Calculated properties

We ran r2SCAN on Ti4Mn3Ru (Pmmm) and found that its calculated band gap is 0.0 eV. When Cs2KInI4 (P2/m) is calculated with HSE06, the calculated band gap is 3.6 eV. We ran r2SCAN+rVV10 on AuCd$_{2}$GaS$_{2}$Se$_{2}$ (Cm) and found that its calculated band gap is 0.2 eV. When KMn2Cl7 (Cmmm) is calculated with HSE06 (remark: not the ground state), the calculated band gap is 1.5 eV. We ran LDA on Cs$_{2}$F$_{6}$Pb (Fm-3m) and found that its calculated band gap is 4.0 eV. We ran HSE06 on Ba$_{2}$Ca$_{2}$CdMg$_{3}$ (Fmmm) (1 + 1 superlattice) and found that its calculated band gap is 0.0 eV. When Ba$_{7}$Bi$_{4}$O (C2/m) is calculated with HSE06, the calculated band gap is 1.3 eV. When PZr (Fm-3m) is calculated with r2SCAN, the calculated band gap is 0.0 eV.